Computed values

Calculations on CaSnS$_{2}$ (space group Pm) with r2SCAN+rVV10 yield a magnetic moment of 0.00 μB per formula unit.

With r2SCAN, we obtain for NiFeV4O12 (space group C2) a magnetic moment of 6.00 μB per formula unit.

Calculations on CrNiC (space group Pc) with r2SCAN (remark: the magnetic order is undecided) yield a magnetic moment of 0.00 μB per formula unit.

With r2SCAN+rVV10, we obtain for Zn$_{3}$Fe$_{2}$Al$_{4}$Te$_{12}$ (space group Cm) (remark: the magnetic order is undecided) a magnetic moment of 0.00 μB per formula unit.

Calculations on Ba2TeO5 (space group Pnma) with r2SCAN+rVV10 yield a magnetic moment of 0.00 μB per formula unit.

With r2SCAN, we obtain for K$_{3}$Ge$_{3}$N$_{5}$ (space group P-1) a magnetic moment of 0.00 μB per formula unit.

Calculations on Co$_{3}$PtNi$_{2}$ (space group C2/m) with r2SCAN+rVV10 yield a magnetic moment of 7.48 μB per formula unit.

Calculations on LiSi$_{2}$O$_{4}$(OH) (space group C2/m) with r2SCAN yield a magnetic moment of 0.00 μB per formula unit.

Calculations on Na$_{7}$Sr$_{8}$Mn$_{8}$SnH$_{48}$ (space group Cm) with r2SCAN (remark: the magnetic order is undecided) yield a magnetic moment of 7.00 μB per formula unit.

Calculations on Ca$_{10}$AlTi$_{8}$NbSi$_{10}$O$_{50}$ (space group P-1) with r2SCAN+rVV10 yield a magnetic moment of 0.00 μB per formula unit.

With PBEsol, we obtain for Li$_{4}$MgCdCo$_{2}$N$_{4}$ (space group Pm) (remark: not the ground state; doubtful: it relaxed to a cell whose proportions differ from the given one's by over 8%) a magnetic moment of 4.33 μB per formula unit.

With PBEsol, we obtain for VNi$_{8}$ (space group I4/mmm) a magnetic moment of 1.30 μB per formula unit.